First-principles data

Within DFT-r2SCAN, AgF5Ir [C2/c] (at 300 K) is found to have a force from third-order IFCs as % of that from second-order IFCs at classical thermal displacements of 18, a 100 × τ_4ph⁻¹/τ_total⁻¹ for heat-carrying modes of 27 and a coherence contribution to lattice thermal conductivity in percent of 26.
In2AlAsSe3 [Cm] (at 600 K) was studied in r2SCAN+rVV10, where its force from third-order IFCs as % of that from second-order IFCs at classical thermal displacements equals 26, its 100 × τ_4ph⁻¹/τ_total⁻¹ for heat-carrying modes equals 28 and its coherence contribution to lattice thermal conductivity in percent equals 4.
Within r2SCAN+U, B2NiO6Sr2 [C2/m] (at 600 K) is found to have a force from third-order IFCs as % of that from second-order IFCs at classical thermal displacements of 20, a 100 × τ_4ph⁻¹/τ_total⁻¹ for heat-carrying modes of 14 and a coherence contribution to lattice thermal conductivity in percent of 21.
LiO12P4Yb [C2/c] (at 600 K) was studied in DFT-r2SCAN, where its force from third-order IFCs as % of that from second-order IFCs at classical thermal displacements equals 18, its 100 × τ_4ph⁻¹/τ_total⁻¹ for heat-carrying modes equals 21 and its coherence contribution to lattice thermal conductivity in percent equals 40.
Within DFT-r2SCAN, monoclinic Gd2MoO6 (at 600 K) is found to have a force from third-order IFCs as % of that from second-order IFCs at classical thermal displacements of 20, a 100 × τ_4ph⁻¹/τ_total⁻¹ for heat-carrying modes of 10 and a coherence contribution to lattice thermal conductivity in percent of 41.
BiINiO6 [P-31c] (at 300 K) was studied in DFT-r2SCAN, where its force from third-order IFCs as % of that from second-order IFCs at classical thermal displacements equals 14, its 100 × τ_4ph⁻¹/τ_total⁻¹ for heat-carrying modes equals 7 and its coherence contribution to lattice thermal conductivity in percent equals 7.
Bi2CeLi3 [P-3m1] (at 300 K) was studied in DFT-r2SCAN, where its force from third-order IFCs as % of that from second-order IFCs at classical thermal displacements equals 21, its 100 × τ_4ph⁻¹/τ_total⁻¹ for heat-carrying modes equals 25 and its coherence contribution to lattice thermal conductivity in percent equals 2.
Within DFT-r2SCAN, MgO6PdSr3 [R-3c] (at 300 K) is found to have a force from third-order IFCs as % of that from second-order IFCs at classical thermal displacements of 14, a 100 × τ_4ph⁻¹/τ_total⁻¹ for heat-carrying modes of 5 and a coherence contribution to lattice thermal conductivity in percent of 9.